Simulation summary

formula	space group	functional	unit-cell volume [Å³]	number of atoms in the cell	volume per atom [Å³]
monoclinic ZnBe2N2	P2/m	DFT (r2SCAN)	82.00	10	8.200